compound  symmetry  case  functional  result
La2Co2O5  Pnma  temperature: 300  r²SCAN+U  share of the heat-carrying phonons' scattering that is by four-phonon collisions at 300 K by the Boltzmann equation in r2SCAN+U 8.4 %; free path beyond which half of the heat is carried at 300 K by the Boltzmann equation in r2SCAN+U 12.1 nm
Nd4Cu2O7  C2/m  -  r²SCAN+U  share of the heat-carrying phonons' scattering that is by four-phonon collisions at 300 K by the Boltzmann equation in r2SCAN+U 20.0 %
CuTiO3  P1  temperature: 300  r²SCAN+U  share of the heat-carrying phonons' scattering that is by four-phonon collisions at 300 K by the Boltzmann equation in r2SCAN+U 5.7 %; free path beyond which half of the heat is carried at 300 K by the Boltzmann equation in r2SCAN+U 36.4 nm